formula  space group  system  method  remark  result
novgorodovaite (Ca2(C2O4)Cl2·2H2O)  -  S_O center, site 8j at 0.11 0.32 0.99, in equilibrium with the phases into which the crystal would decompose  r2SCAN with HSE06 band edges  further charges may be stable  ΔEf(q = +1) with the Fermi energy at the VBM 0.73 eV; ΔEf(q = 0) with the Fermi energy at the VBM 1.98 eV
bismuth indate (BiInO3)  Pna21  Bi_In center, in the growth that favours it most  r2SCAN with HSE06 band edges  further charges may be stable  ΔEf(q = +2) with the Fermi energy at the VBM -2.16 eV
SrCu2O2  I41/amd  interstitial Sr, in the growth that favours it most  r2SCAN with HSE06 band edges  further charges may be stable  ΔEf(q = +2) with the Fermi energy at the VBM -0.17 eV; ΔEf(q = +1) with the Fermi energy at the VBM 2.33 eV; ΔEf(q = 0) with the Fermi energy at the VBM 5.00 eV
chalcopyrite silver gallium selenide  I-42d  N_Se center, in the growth that favours it most  r2SCAN with HSE06 band edges  further charges may be stable  ΔEf(q = +1) with the Fermi energy at the VBM 3.94 eV; ΔEf(q = -1) with the Fermi energy at the VBM 3.24 eV
RhGeTe3  R-3  Br_Te center, in the growth that favours it most  r2SCAN+rVV10 with HSE06 band edges  -  ΔEf(q = +1) with the Fermi energy at the VBM 1.17 eV; ΔEf(q = 0) with the Fermi energy at the VBM 1.73 eV; ΔEf(q = -1) with the Fermi energy at the VBM 1.98 eV
chalcopyrite CdSiAs2  I-42d  Si vacancy, in the growth that favours it most  r2SCAN with HSE06 band edges  further charges may be stable  ΔEf(q = +3) with the Fermi energy at the VBM 2.03 eV; ΔEf(q = +2) with the Fermi energy at the VBM 1.26 eV; ΔEf(q = +1) with the Fermi energy at the VBM 1.59 eV; ΔEf(q = 0) with the Fermi energy at the VBM 1.83 eV; ΔEf(q = -1) with the Fermi energy at the VBM 2.98 eV; ΔEf(q = -2) with the Fermi energy at the VBM 4.09 eV
CuNb3O8  P21/c  V_Cu center, in the growth that favours it most  r2SCAN with HSE06 band edges  further charges may be stable  ΔEf(q = -1) with the Fermi energy at the VBM 0.81 eV
CsRb2CdH5  I4/mcm  Cs_i center, in equilibrium with the phases into which the crystal would decompose  r2SCAN with HSE06 band edges  -  ΔEf(q = +1) with the Fermi energy at the VBM -0.09 eV; ΔEf(q = 0) with the Fermi energy at the VBM 3.17 eV; ΔEf(q = -1) with the Fermi energy at the VBM 7.27 eV
CaAl2SiO6  Cc  V_O center, site 4a at 0.37 0.22 0.08, in the growth that favours it most  r2SCAN with HSE06 band edges  further charges may be stable  ΔEf(q = +2) with the Fermi energy at the VBM -5.99 eV; ΔEf(q = +1) with the Fermi energy at the VBM -2.13 eV; ΔEf(q = 0) with the Fermi energy at the VBM 1.90 eV
chalcopyrite lithium aluminum telluride  -  N_Te center, in the growth that favours it most  r2SCAN+rVV10 with HSE06 band edges  further charges may be stable  ΔEf(q = 0) with the Fermi energy at the VBM 3.17 eV; ΔEf(q = -1) with the Fermi energy at the VBM 3.74 eV
ferroelectric LiNbO3  R3c  F on O's site, in the growth that favours it most  r2SCAN with HSE06 band edges  further charges may be stable  ΔEf(q = +1) with the Fermi energy at the VBM -3.38 eV
Li2O  Pnma  Zn on Li's site, site 4c at 0.14 0.25 0.58, in the growth that favours it most  r2SCAN with HSE06 band edges  -  ΔEf(q = +1) with the Fermi energy at the VBM -1.61 eV; ΔEf(q = 0) with the Fermi energy at the VBM 3.84 eV; ΔEf(q = -1) with the Fermi energy at the VBM 8.59 eV; ΔEf(q = -2) with the Fermi energy at the VBM 14.41 eV; ΔEf(q = -3) with the Fermi energy at the VBM 20.57 eV